First-principles data

Q: What does r2SCAN meta-GGA give for rhombohedral Y8P3NS4 [#166]?
A: The reflectance (450 nm) is 22 %, the reflectance (550 nm) is 9 %, the reflectance (633 nm) is 14 % and the reflectance (650 nm) is 22 %.

Task: estimate the optPBE-vdW result for trigonal ordered Ba0.5Ca0.5CuSi [#164].
Answer: density of states within about 0.4 eV of the Fermi level 0.601 states/eV per atom

Task: estimate the PBEsol+DMFT result for 1T-NbTe2 [#164].
Answer: largest lasting moment of a d shell in the paramagnet 0.224 μB, largest instantaneous moment of a d shell 1.774 μB and mass enhancement of the quasiparticles 1.155

Q: What does r2SCAN meta-GGA give for orthorhombic CaLa2O4 [#62] (remark: has imaginary modes)?
A: The most imaginary phonon frequency is -51 cm-1, the highest phonon frequency is 572 cm-1 and the highest longitudinal phonon frequency at gamma is 572 cm-1.

Q: What does HSE06 hybrid DFT give for Rb2YbBr4 [I4/mmm]?
A: The calculated band gap is 2.7 eV.

Task: estimate the BLYP+D3(BJ) result for monoclinic Al3Ga3S6TeSe2 [#8].
Answer: calculated smallest direct gap 0.779 eV

Task: estimate the r2SCAN meta-GGA result for monoclinic Sr2BiPtO6 [#12].
Answer: electrons per atom (filled shells, O 2p) 5.0 and band centre from the valence band top (filled shells, O 2p) -2.69 eV

Q: What does r2SCAN meta-GGA give for monoclinic LuY15O24 [#5]?
A: The static dielectric constant is 13.